Computed values

formula	space group	theory	electrons' distance to the next band at their edge [eV]	holes' least distance to the next band, among the states near their edge [eV]	hole mass in the lightest direction [mₑ]	hole mass in the heaviest direction [mₑ]	distance from the holes' edge to the other spin's [eV]	holes' distance to the next band at their edge [eV]
PbCd2TiO6	R3	r2SCAN	2.14	0.00	1.88	3.04	0.00	0.20